Ba2NCl (space group R-3m, no. 166) by r2SCAN+rVV10 => vibrational free energy (50 K) 24 meV/atom, vibrational free energy (100 K) 19 meV/atom, vibrational free energy (200 K) -6 meV/atom, vibrational free energy (298 K) -42 meV/atom, vibrational free energy (600 K) -197 meV/atom, vibrational free energy (1000 K) -461 meV/atom
BaThBr6 (space group Pmma) by r2SCAN+rVV10 => vibrational free energy (50 K) 18 meV/atom, vibrational free energy (100 K) 10 meV/atom, vibrational free energy (200 K) -19 meV/atom, vibrational free energy (298 K) -60 meV/atom, vibrational free energy (600 K) -231 meV/atom, vibrational free energy (1000 K) -517 meV/atom
RbC3O3 (space group C2/m, no. 12) by DFT-r2SCAN => vibrational free energy (50 K) 111 meV/atom, vibrational free energy (100 K) 107 meV/atom, vibrational free energy (200 K) 95 meV/atom, vibrational free energy (298 K) 76 meV/atom, vibrational free energy (600 K) -11 meV/atom, vibrational free energy (1000 K) -174 meV/atom
Li2Si3O7 (space group Pbcm, no. 57) by DFT-r2SCAN => vibrational free energy (50 K) 98 meV/atom, vibrational free energy (100 K) 98 meV/atom, vibrational free energy (200 K) 92 meV/atom, vibrational free energy (298 K) 81 meV/atom, vibrational free energy (600 K) 17 meV/atom, vibrational free energy (1000 K) -118 meV/atom
Gd2Si2O7 (space group P-1) by DFT-r2SCAN => vibrational free energy (50 K) 82 meV/atom, vibrational free energy (100 K) 80 meV/atom, vibrational free energy (200 K) 71 meV/atom, vibrational free energy (298 K) 56 meV/atom, vibrational free energy (600 K) -24 meV/atom, vibrational free energy (1000 K) -183 meV/atom
K3DySi2O7 (space group P63/mcm) by DFT-r2SCAN => vibrational free energy (50 K) 70 meV/atom, vibrational free energy (100 K) 68 meV/atom, vibrational free energy (200 K) 56 meV/atom, vibrational free energy (298 K) 36 meV/atom, vibrational free energy (600 K) -60 meV/atom, vibrational free energy (1000 K) -240 meV/atom
SrBaNI (space group R-3m, no. 166) by r2SCAN+rVV10 => vibrational free energy (50 K) 25 meV/atom, vibrational free energy (100 K) 18 meV/atom, vibrational free energy (200 K) -7 meV/atom, vibrational free energy (298 K) -43 meV/atom, vibrational free energy (600 K) -198 meV/atom, vibrational free energy (1000 K) -464 meV/atom
Zn2SiO5 (space group Imm2, no. 44) by DFT-r2SCAN => vibrational free energy (50 K) 79 meV/atom, vibrational free energy (100 K) 77 meV/atom, vibrational free energy (200 K) 68 meV/atom, vibrational free energy (298 K) 51 meV/atom, vibrational free energy (600 K) -32 meV/atom, vibrational free energy (1000 K) -195 meV/atom
Mg2PO5H (space group Pnma, no. 62) by DFT-r2SCAN => vibrational free energy (50 K) 114 meV/atom, vibrational free energy (100 K) 113 meV/atom, vibrational free energy (200 K) 107 meV/atom, vibrational free energy (298 K) 96 meV/atom, vibrational free energy (600 K) 31 meV/atom, vibrational free energy (1000 K) -105 meV/atom
SnHgCu2Te2S2 (space group Fmm2, no. 42) by r2SCAN+rVV10 => vibrational free energy (50 K) 24 meV/atom, vibrational free energy (100 K) 18 meV/atom, vibrational free energy (200 K) -8 meV/atom, vibrational free energy (298 K) -46 meV/atom, vibrational free energy (600 K) -204 meV/atom, vibrational free energy (1000 K) -472 meV/atom
Ga2Ba3N4 (space group Pnna, no. 52) by DFT-r2SCAN => vibrational free energy (50 K) 47 meV/atom, vibrational free energy (100 K) 44 meV/atom, vibrational free energy (200 K) 27 meV/atom, vibrational free energy (298 K) 2 meV/atom, vibrational free energy (600 K) -115 meV/atom, vibrational free energy (1000 K) -327 meV/atom
Ca3Ga3NbSi2O14 (space group P321) by DFT-r2SCAN => vibrational free energy (50 K) 75 meV/atom, vibrational free energy (100 K) 74 meV/atom, vibrational free energy (200 K) 65 meV/atom, vibrational free energy (298 K) 49 meV/atom, vibrational free energy (600 K) -35 meV/atom, vibrational free energy (1000 K) -199 meV/atom
Y3Sc2Al3O12 (space group Ia-3d) by DFT-r2SCAN => vibrational free energy (50 K) 75 meV/atom, vibrational free energy (100 K) 74 meV/atom, vibrational free energy (200 K) 68 meV/atom, vibrational free energy (298 K) 55 meV/atom, vibrational free energy (600 K) -19 meV/atom, vibrational free energy (1000 K) -172 meV/atom
trigonal Cs3Sb2Cl9 (space group P-3m1, no. 164) by r2SCAN+rVV10 => vibrational free energy (50 K) 18 meV/atom, vibrational free energy (100 K) 9 meV/atom, vibrational free energy (200 K) -22 meV/atom, vibrational free energy (298 K) -66 meV/atom, vibrational free energy (600 K) -243 meV/atom, vibrational free energy (1000 K) -537 meV/atom
BaCu2S2 (space group I4/mmm) by DFT-r2SCAN => vibrational free energy (50 K) 26 meV/atom, vibrational free energy (100 K) 20 meV/atom, vibrational free energy (200 K) -4 meV/atom, vibrational free energy (298 K) -39 meV/atom, vibrational free energy (600 K) -191 meV/atom, vibrational free energy (1000 K) -451 meV/atom
ZrNbP3O12 (space group R3c, no. 161) by DFT-r2SCAN => vibrational free energy (50 K) 93 meV/atom, vibrational free energy (100 K) 91 meV/atom, vibrational free energy (200 K) 83 meV/atom, vibrational free energy (298 K) 69 meV/atom, vibrational free energy (600 K) -5 meV/atom, vibrational free energy (1000 K) -154 meV/atom